Calculated properties

r2SCAN+rVV10 run on KHg2Cl5 (P21/m) finished: εs = 11
r2SCAN+rVV10 run on ThTl4Te4 (No. 12) finished: ω_max = 151 cm^-1, highest longitudinal-optic mode frequency at the Brillouin zone centre = 151 cm^-1, mean phonon frequency = 68 cm^-1, TD derived from the average phonon frequency = 131 K, maximum phonon gap width Δω_max = 0 cm^-1, ZPE = 12.7 meV atom⁻¹
DFT (r2SCAN) run on TbIr2Si2 (P4/nmm) finished: C11 = 281 GPa, C12 = 157 GPa, C13 = 146 GPa, C33 = 299 GPa, C44 = 74.3 GPa, C66 = 73.9 GPa
r2SCAN+rVV10 run on CdHg2S3 (No. 9), neutral Cd vacancy (V_Cd), Cd-rich finished: variation of the total magnetic moment = 0.0 Bohr magnetons
DFT (r2SCAN) run on Zr3N2 (No. 167) finished: density of electronic states g(E) within roughly 0.2 eV on either side of the Fermi level = 0.428 states/eV per atom
r2SCAN with HSE06 band edges run on sinoite (Si2ON2), Mn at the Si position (Mn_Si) (remark: further charges may be stable) finished: number of unpaired electrons in the +1 charge state = 2, number of unpaired electrons in the 0 charge state = 3, number of unpaired electrons in the -1 charge state = 4, number of unpaired electrons in the -2 charge state = 5
DFT (r2SCAN) run on ordered Mg7In0.5Ga0.5 (No. 123) finished: bare conduction-electron plasma energy Ep = 7.36 eV, lowest plasmon excitation energy = 11.32 eV, localised surface plasmon Q factor (−ε1/ε2) for 633 nm light = 2.4, percentage of solar radiation absorbed by an opaque slab = 12 %, visible light transmittance of a 10 nm film = 21 %, width of the energy range where the principal components of Re ε differ in sign = 0.00 eV
r2SCAN+rVV10 run on PuY2Cs3Te6 (No. 12) finished: depth of the opposite-spin VBM below the overall VBM = 0.44 eV, conduction band edge splitting ΔEc between spin channels = 0.60 eV
r2SCAN+rVV10 with HSE06 band edges run on film of RbCl(110) on Sc2Te3(001) finished: VBO (RbCl relative to Sc2Te3) = -4.18 eV, CBO (RbCl relative to Sc2Te3) = 1.79 eV
r2SCAN + spin-orbit coupling run on In2AgNaS4 (No. 82) finished: valence-band spin splitting = 0.00 meV, SOC-induced conduction-band spin splitting = 0.00 meV
DFT (r2SCAN) run on InSc2YN4 (No. 47) finished: cell volume per atom = 13 Å³/atom
hybrid DFT (HSE06) run on Pd3La3Te4 (No. 220) finished: computed band gap = 0.0 eV